Computed values

Q: What does r2SCAN+U give for BaYMn2O5 [P4/nmm, #129]?
A: The rms atomic displacement of barium per Cartesian direction at 0 K is 0.038 Å, the rms atomic displacement of yttrium per Cartesian direction at 0 K is 0.036 Å, the rms atomic displacement of manganese per Cartesian direction at 0 K is 0.038 Å and the rms atomic displacement of oxygen per Cartesian direction at 0 K is 0.060 Å.

Q: What does r²SCAN give for the (100) facet of Co(C6H6O2N4S)2(NO3)2 [P-1, #2]?
A: The VBM depth below vacuum is 5.78 eV.

Q: What does r²SCAN give for ScNi9Ge2 [P4/mmm, #123]?
A: The scandium 3d occupation number per atom is 2.1, the EF-referenced center of mass of the occupied Sc 3d partial DOS is -2.58 eV, the nickel 3d occupation number per atom is 8.9, the EF-referenced center of mass of the occupied Ni 3d partial DOS is -1.95 eV, the germanium 4s occupation number per atom is 1.5 and the EF-referenced center of mass of the occupied Ge 4s partial DOS is -9.84 eV.

Task: estimate the r²SCAN result for Hf3Al2 [P4_2/mnm, #136].
Answer: unscreened plasma energy of the conduction electrons 2.64 eV, unscreened plasma energy (minimum over polarisation directions) 2.21 eV, lowest plasmon frequency 17.07 eV, quasi-static Q_LSPR (−ε1/ε2) at 633 nm 0.03, solar absorptivity of the opaque material 44 % and luminous transmittance of a 10 nm thick film 34 %

Task: estimate the GGA-PBEsol result for AlGa3P2As2 [Cm] (at 1 GPa).
Answer: calculated VBM–CBM gap 1.22 eV

Q: What does r2SCAN+rVV10 give for C20H14F2 [P21/c]?
A: The carbon 2p occupation number per atom is 2.8, the occupied C 2p band center relative to the valence band maximum is -5.29 eV, the hydrogen 1s occupation number per atom is 0.7, the occupied H 1s band center relative to the valence band maximum is -5.93 eV, the fluorine 2p occupation number per atom is 5.3 and the occupied F 2p band center relative to the valence band maximum is -6.69 eV.

Q: What does r²SCAN give for NiPdZnGa [P4mm]?
A: The Fermi-level density of states is 0.41 per eV per atom.

Q: What does GGA-PBEsol give for the Cu(Ag) defect (next to 9 Ag and 5 Sc) in Sc2Ag3 [I4/mmm, #139] (1 in 15)?
A: The density of states within about 0.4 eV of the Fermi energy is 0.686 states/eV per atom.

Task: estimate the r²SCAN result for MgPdCuAg [F-43m, #216].
Answer: average Bader charge of Mg 1.59 e, average Bader charge of Pd -0.99 e, average Bader charge of Cu -0.02 e and average Bader charge of Ag -0.59 e

Task: estimate the r²SCAN result for Ca2MgIr2In3 [Cm, #8] (remark: metallic, and in good metals electrons carry most of the heat).
Answer: B/G 2.17, longitudinal elastic wave velocity (vl) 3.77 km s⁻¹, transverse elastic wave velocity vt 2.02 km s⁻¹, average speed of sound 2.25 km s⁻¹, Debye temperature 238 K and minimum lattice contribution to the thermal conductivity 0.55 W/(m K)

Q: What does HSE06, on the structure from r2SCAN+U, of the electrons alone, at long wavelengths give for HfV2O6 [C2/m, #12]?
A: The HSE06 refractive index is 2.022 and the optical birefringence from the HSE06 hybrid functional is 0.134.

Task: estimate the r²SCAN result for Cr5C2 [C2/c, #15].
Answer: shear modulus 135 GPa, elastic modulus (E) 321 GPa, Poisson's ratio 0.19, mass density 6.96 g/cm3, hydrostatic bulk modulus 167 GPa and universal anisotropy index A^U 0.58

Q: What does GGA-PBEsol give for MnAu5 [Pmmn]?
A: The max. current spin polarization P_max over all directions (e–ph scattering only) is 0.00 %, the abs(mean current spin polarization), e–ph scattering only is 0.00 % and the electrical resistivity due to phonon scattering at 300 K along the least resistive direction is 12.48 μΩ·cm.

Task: estimate the PET-OMat-S (machine-learned potential) result for Mn3N [P-6m2, #187].
Answer: frequency of the lowest Γ-point optical mode (negative values denote imaginary frequencies) 199.3 1/cm

Q: What does r2SCAN with hybrid band edges give for the amorphous TixHf1−xO2 (x = 0.8)/GaN heterojunction (remark: a learned potential made the glass)?
A: The valence-band offset ΔEv (barrier for holes) is 0.816 eV.

Q: What does r2SCAN+rVV10 give for the (001) facet of Cs2CuO2 [I4/mmm, #139]?
A: The vacuum work function is 2.35 eV.

Task: estimate the r²SCAN result for Hf2Nb2WC5 [R3m] (+1.6% biaxial strain in the (0001) plane, other dimensions held).
Answer: ⟨dNN⟩ 2.268 Å, smallest first-neighbour distance of carbon 2.228 Å and maximum first-shell bond length around carbon 2.325 Å

Task: estimate the r²SCAN result for Ba3Fe2InO9 [P-3m1].
Answer: average spin moment per Fe atom including induced moments 3.49 μ_B

Q: What does r2SCAN+rVV10 give for amorphous Si0.72Y0.28O0.78N0.72 (remark: a learned potential made the glass)?
A: The mean Born effective charge of nitrogen is -2.41 e, the mean Born effective charge of oxygen is -2.07 e, the mean Born effective charge of silicon is 3.21 e and the mean Born effective charge of yttrium is 3.71 e.

Q: What does r²SCAN give for V2CrNi [P4/mmm]?
A: The magnetic moment at the V site is 1.10 μ_B, the magnetic moment at the Cr site is -1.35 μ_B and the magnetic moment at the Ni site is 0.52 μ_B.

Q: What does GGA-PBEsol give for a neutral Rb-on-Cs antisite in Cs2RbGaF6 [Fm-3m] (40-atom cell, from the pure elements)?
A: The defect formation enthalpy ΔHf is 0.20 eV.

Q: What does r2SCAN+rVV10 give for the Pb (111)–1L MoSi2N4 interface?
A: The work of separation without relaxation is 0.318 J/m^2, the height of the monolayer above the substrate surface is 3.56 Å, the work function Φ of the contact is 3.791 eV and the E_vac(with sheet) − E_vac(without sheet) is -0.171 eV.

Q: What does HSE06+SOC give for holes in La2BiO5 [P21/c]?
A: The S at carrier concentration 1e+18 cm⁻³ and T = 600 K is -3 uV/K, the S at carrier concentration 1e+19 cm⁻³ and T = 600 K is 15 uV/K, the S at carrier concentration 1e+20 cm⁻³ and T = 600 K is 125 uV/K and the S at carrier concentration 1e+21 cm⁻³ and T = 600 K is 54 uV/K.

Task: estimate the r²SCAN result for RbBa2P5O15 [Pc].
Answer: average QTAIM atomic volume of Rb 26.6 Å³, average QTAIM atomic volume of Ba 25.0 Å³, average QTAIM atomic volume of P 2.9 Å³ and average QTAIM atomic volume of O 17.0 Å³

Task: estimate the r²SCAN result for HgMoO4 [C2/c, #15] (-1.2% biaxial strain in the (100) plane).
Answer: frequency of the lowest Γ-point optical mode (negative values denote imaginary frequencies) 65.36 1/cm, direction-averaged optical dielectric constant 5.042 and polarization-averaged long-wavelength refractive index 2.245

Task: estimate the r2SCAN+D3(BJ) result for ordered WS1.5Se0.5 [P3m1, #156].
Answer: cell volume per atom 18.6 Å3/atom

Task: estimate the r2SCAN+rVV10 result for K3CeTb2S6 [C2/m, #12] (remark: 4f levels left out).
Answer: energy above the ground-state hull 4 meV/atom, mass density 4.02 g/cm3 and net magnetic moment excluding Tb 4f moments 1 μB per formula unit

Task: estimate the r²SCAN result for MgRh2IrSnGe [Pnma, #62].
Answer: magnetic moment per atom 0.00 μB per atom

Q: What does r2SCAN+rVV10 give for Y5RhTe4 [I4/mmm, #139]?
A: The N(EF) including spin-orbit coupling is 0.47 per eV per atom.

Q: What does r²SCAN give for Y2PdSn4 [Amm2, #38]?
A: The interband imaginary permittivity ε″ at 3 eV is 15 and the interband imaginary permittivity ε″ at 5 eV is 8.1.

Q: What does r²SCAN give for Ca3Pt7Au2 [R-3m, #166]?
A: The elastic tensor component C11 is 236 GPa, the elastic tensor component C12 is 114 GPa, the elastic tensor component C13 is 99.0 GPa, the elastic tensor component C33 is 263 GPa, the elastic tensor component C44 is 39.0 GPa and the elastic tensor component C14 is 7.5 GPa.

Q: What does r2SCAN+rVV10 with HSE06 band edges give for 6H SiC(10-10) on Pmc21 AlGaN2(010) [wurtzite (10-10)]?
A: The valence band step from AlGaN2 to SiC is 1.23 eV and the conduction band step from AlGaN2 to SiC is -0.242 eV.